Calculated properties

AlF6InV (space group P312) by r2SCAN+U => magnetisation 0.25 T
NiPd2Sn4 (space group C2/m), 119Sn Mössbauer spectrum by DFT-r2SCAN => mean isomer shift against CaSnO3 or SnO2 2.11 mm/s
In2NbTi (space group P4/mmm) by DFT-r2SCAN => interband ε2 (0.5 eV) 63, interband ε2 (0.75 eV) 44, interband ε2 (1 eV) 29, interband ε2 (1.25 eV) 22, interband ε2 (1.5 eV) 21, interband ε2 (2 eV) 17
CaMgP4Pb2 (space group P222_1), (2,2) superlattice by DFT-r2SCAN => hole mass (harmonic mean over directions) 0.383 m_e
α-Al2O3 (space group R-3c), complex formed by a hafnium substitutional on aluminum and a zirconium substitutional on aluminum by PBE0 (remark: some electrons of Hf_Al–Zr_Al(-3) may be the host's own) => transition level above valence band (-2/-3) 8.39 eV
LiMnO12P3V (space group P-1) by r2SCAN+U => electrons per atom (filled shells, Mn 3d) 4.8, band centre from the valence band top (filled shells, Mn 3d) -3.47 eV, electrons per atom (filled shells, V 3d) 2.8, band centre from the valence band top (filled shells, V 3d) -4.89 eV, electrons per atom (filled shells, P 3p) 1.0, band centre from the valence band top (filled shells, P 3p) -5.69 eV
Al3CrO8Zn2 (space group R-3m), neutral aluminum on the zinc site, 28-atom supercell, referenced to the pure elements by DFT-PBEsol => formation energy -1.01 eV
GeO6Si2 (space group C2/c), hydrogen in an interstitial position by DD-RSH-CAM => transition level above valence band (+1/-1) 6.76 eV, transition level below conduction band (+1/-1) 3.08 eV
TaFeRhGa (space group F-43m) by DFT-r2SCAN => plasma frequency 2.80 eV, rms Fermi velocity 3.76 ×10⁵ m/s, resistivity times mean free path 24.3 ×10⁻¹⁶ Ω m²
O4Sn3Sr (space group P-62c) by DFT-r2SCAN => powder d 4.06 pm/V, largest d with pump and harmonic polarised alike 5.89 pm/V, Miller ratio 0.037 pm/V
La2Ir3CuAs4 (space group P-4m2) by DFT-r2SCAN => volume 18.8 Å³/atom
tetragonal RbAgO (110) covered by hexagonal Ta4AlC3 (0001) by r2SCAN+rVV10 => shortest distance across 2.10 Å, interface dipole 3.01 eV
Ru5PdAl6 (space group Immm) by DFT-r2SCAN => elastic constant (C11) 372 GPa, elastic constant (C12) 144 GPa, elastic constant (C13) 123 GPa, elastic constant (C22) 342 GPa, elastic constant (C23) 149 GPa, elastic constant (C33) 369 GPa
B2Li2Se5 (space group Cmcm) by HSE06+D3 => formation energy -0.56 eV/atom
BaCaMgPSb (space group Cmc2_1), calcium vacancy, under the most favorable growth conditions for the defect by r2SCAN+rVV10 with HSE06 band edges (remark: further charges may be stable) => formation energy with Fermi level at valence band top (charge +3) 3.61 eV, formation energy with Fermi level at valence band top (charge +2) 3.31 eV, formation energy with Fermi level at valence band top (charge +1) 4.01 eV, formation energy with Fermi level at valence band top (charge 0) 3.58 eV, formation energy with Fermi level at valence band top (charge -2) 4.03 eV
GaNbZr (space group I4/mmm) by PBEsol+DMFT at 600 K with a fixed double counting => magnetic ions' share of the states at the poorer edge of the gap by DMFT, taken as 0 if there is no gap or a wide band sets it 0.00 %
AlO6Y3(11-20) surface (space group R-3), a half-occupied layer of O termination above O and 2 Y, from the bulk band edges by DFT-HSE06 => surface ionization energy 6.22 eV
monoclinic CsLiO4S by DFT-r2SCAN => energy above hull 0.0 meV/atom, cohesive energy 4.43 eV/atom, density 3.44 g/cm³
Ca3F2Nb4O12 (space group R-3m) by DFT-r2SCAN => mean Bader basin volume (Ca) 12.2 Å³, mean Bader basin volume (Nb) 8.8 Å³, mean Bader basin volume (O) 14.6 Å³, mean Bader basin volume (F) 16.6 Å³
MgTa2O6 (space group P42/mnm), Cr on Mg's site by r2SCAN with HSE06 band edges => zero phonon line (electron capture at charge +2) 3.16 eV, relaxation energy (electron capture at charge +2) 0.90 eV, mean phonon energy (electron capture at charge +2) 76 meV, lower bound on the Huang Rhys factor (electron capture at charge +2) 11.8, classical barrier to nonradiative capture (electron capture at charge +2) 1.41 eV, emission peak if radiative (electron capture at charge +2) 2.26 eV
AcSbTe4Tl2 (space group P2/m) by r2SCAN+rVV10 => field gradient Vzz (Ac) 7.75 ×10²¹ V/m², field gradient's asymmetry (Ac) 0.78, field gradient Vzz (Sb) -3.38 ×10²¹ V/m², field gradient's asymmetry (Sb) 0.70, quadrupole coupling size (Sb) 44.4 MHz, highest NQR line (Sb) 12.3 MHz
AlCuS2 (space group P-4m2) by DFT-r2SCAN => energy above hull 13 meV/atom, cohesive energy 4.31 eV/atom, density 3.50 g/cm³ [experiment: AlCuS2 (I-42d): density = 3.45 g/cm³]
InVSe2 (space group Cm) by r2SCAN+rVV10 => electron mass (along b) 0.81 m_e, electron mass (at 16° from the normal to the bc plane) 1.0 m_e, electron mass (at 16° from c) 3.9 m_e
CoSi2Sr (space group R-3m) by DFT-r2SCAN => mean field temperature 430 K, Curie Weiss temperature 430 K